r2SCAN shifted to the HSE06 gap with spin–orbit coupling gives Li2PoBr6 [P-31m, No. 162] a long-wavelength refractive index of 2.34, a high-frequency dielectric constant ε_∞ of 5.49, a refractive index at a wavelength of 589 nm of 2.78, an optical birefringence (λ → ∞) of 0.084, an optical anisotropy Δn (589 nm) of 0.126 and a threshold energy for direct absorption of 1 per micrometer of 2.21 eV.